| compound | space group | theory | result |
|---|---|---|---|
| HfTi2Ru | P4/mmm, no. 123 | DFT-r2SCAN | cell volume 67.64 Å³; number of atoms in the cell 4 |
| Mg16Sn8Ge8SbP31 | P1, no. 1 | r²SCANh | cell volume 1512 Å³; number of atoms in the cell 64 |
| ω-Ta | - | PET-OMat-S (machine-learned potential) | cell volume 55.97 Å³; number of atoms in the cell 3 |
| Na3Nb3O6(BO3)2 | P31m, no. 157 | DFT-r2SCAN | cell volume 259.2 Å³; number of atoms in the cell 20; volume per atom 12.96 Å³ |
| Zr2CN | P63/mmc, no. 194 | MACE-MPA-0 (machine-learned potential) | cell volume (8 atoms) 102.9 Å³ |
| chalcopyrite MgGeP2 | - | r²SCANh | cell volume (Z = 4) 350.6 Å³ |
| TiFeOsSi | F-43m, no. 216 | DFT-r2SCAN | cell volume 200.6 Å³; number of formula units Z 4; volume per atom 12.54 Å³ |
| NaCd2 | P6/mmm | DFT-r2SCAN | cell volume (Z = 1) 71.22 Å³; volume per atom 23.74 Å³ |